{"formula": "monoclinic C₆H₁₆Br₄N₂Pb", "sg": "P2₁/c, #14", "xc": "r2SCAN+rVV10 shifted to the HSE06 gap", "onset of direct absorption at 1 per μm [eV]": 3.31, "calculated onset above band gap [eV]": 0.00, "onset of direct absorption at 10 per μm [eV]": 4.12, "direct absorption at 589 nm [per μm]": 0.00, "efficiency of an ideal solar cell 0.5 μm thick by direct absorption [%]": 2.1}
{"formula": "2H-molybdenum disulfide", "case": "molybdenum–sulfur divacancy (Va_Mo–Va_S)", "xc": "HSE06", "binding energy (positive if they attract) (Fermi level at the valence band's top) [eV]": 2.24, "binding energy (positive if they attract) (between neutral defects) [eV]": 2.24}
{"formula": "monoclinic BiGa₃O₆", "sg": "P2₁/c, #14", "xc": "r2SCAN+rVV10", "formation energy [eV per atom]": -1.91}
{"formula": "monoclinic Si₃AsP₂", "sg": "C2/m, #12", "xc": "HSE06", "magnetic moment [μB per atom]": 0.00}
{"formula": "RuCuAl4", "sg": "P4/mmm", "case": "neutral Al-on-Cu antisite, under +0.75% of biaxial strain in the (001) plane, 24-atom cell, from the pure elements", "xc": "PET-MAD-S 1.6 (machine-learned potential)", "formation energy [eV]": 0.83}
{"formula": "tetragonal CsTiS₂", "sg": "I-4m2, #119", "xc": "HSE06", "remark": "the magnetic order is undecided", "magnetic moment [μB per atom]": 0.25}
{"formula": "Ba2IrCuN", "sg": "P4/mmm", "xc": "r2SCAN+rVV10", "reflectance (450 nm) [%]": 45, "reflectance (550 nm) [%]": 47, "reflectance (633 nm) [%]": 46, "reflectance (650 nm) [%]": 46}
{"formula": "Ca2Ga2Se2S3", "sg": "P-3m1", "xc": "r2SCAN+rVV10", "gap slope with pressure [meV/GPa]": 63.2, "calculated gap slope with log volume [eV]": -2.39, "calculated least direct gap slope with log volume [eV]": -2.39, "hydrostatic bulk modulus [GPa]": 37.8}